Computed values

[r2SCAN meta-GGA] HfIr3 (space group Pm-3m, #221): conventional cell volume = 61.12 Å³, number of formula units Z = 1
[PET-OMat-S (machine-learned potential)] HfPdZn2 (space group F-43m): conventional cell volume = 259.3 Å³, number of atoms in the cell = 16
[r2SCAN meta-GGA] In2Ga2AlSb5 (space group C2, #5): conventional cell volume (40 atoms) = 1257 Å³
[PET-MAD-S 1.6 (machine-learned potential)] LiBaAs (space group P-6m2, #187): conventional cell volume (Z = 1) = 81.79 Å³
[r2SCAN meta-GGA] Rb2Pt3Tl5 (space group Fmmm): conventional cell volume = 1171 Å³, number of atoms in the cell = 40
[GGA-PBEsol] Sc4YAl3N8 (space group R3m, #160): conventional cell volume (hexagonal axes) = 502.6 Å³, number of formula units Z = 3
[r2SCAN meta-GGA] ZnSnF6 (space group R-3): conventional cell volume (hexagonal axes) = 318.7 Å³, number of formula units Z = 3
[GGA-PBEsol] NbZr2MoB8 (space group Pmmm, #47): conventional cell volume = 113.1 Å³, number of formula units Z = 1, volume per atom = 9.429 Å³
[r2SCAN meta-GGA] Ba6MoWO12 (space group R-3): conventional cell volume (hexagonal axes) = 1107 Å³, number of formula units Z = 3
[HSE06 hybrid DFT] Zr2Ag (space group I4/mmm, #139): conventional cell volume = 128.8 Å³, number of atoms in the cell = 6
[PET-MAD-S 1.6 (machine-learned potential)] Na2CdCl4 (space group Pbam, #55): conventional cell volume (14 atoms) = 329.5 Å³, volume per atom = 23.53 Å³
[r2SCAN+rVV10] CaLa2Se3 (space group P-3m1): conventional cell volume = 164.4 Å³, number of formula units Z = 1, volume per atom = 27.40 Å³
[GGA-PBE] TaHfVC2 (space group R3m): conventional cell volume (hexagonal axes) = 189.9 Å³, number of formula units Z = 3
[DFT-LDA] Mn3Pt (space group Pm-3m, #221) (remark: not the ground state; doubtful): conventional cell volume = 45.24 Å³, number of atoms in the cell = 4
[r2SCAN meta-GGA] TiTaRuAl (space group Pmmm, #47): conventional cell volume (Z = 1) = 61.83 Å³
[r2SCAN+rVV10] C10H10S8 (space group P-1): conventional cell volume = 743.7 Å³, number of atoms in the cell = 56
[optB88-vdW] ZrInSeS (space group R3m, #160): conventional cell volume (hexagonal axes, 12 atoms) = 296.8 Å³
[PET-OMAD-S (machine-learned potential)] Mg3Y2Sc (space group P4/mmm): conventional cell volume = 151.3 Å³, number of atoms in the cell = 6
[r2SCAN meta-GGA] BeCrMoO7 (space group P1, #1): conventional cell volume = 162.2 Å³, number of atoms in the cell = 10
[AM05] Pb3CdTe2S2 (space group Pmmm, #47): conventional cell volume = 229.8 Å³, number of formula units Z = 1
[r2SCAN meta-GGA] H4PF (space group P-43m, #215): conventional cell volume (Z = 1) = 52.42 Å³
[r2SCAN meta-GGA] Ca2InPN4 (space group I-4, #82): conventional cell volume = 219.5 Å³, number of atoms in the cell = 16
[DFT-LDA] Mo2Pb3Sb (space group Fmm2, #42): conventional cell volume = 518.8 Å³, number of atoms in the cell = 24, volume per atom = 21.62 Å³
[GGA-PBE] chalcopyrite ZnGeP2: conventional cell volume (16 atoms) = 327.2 Å³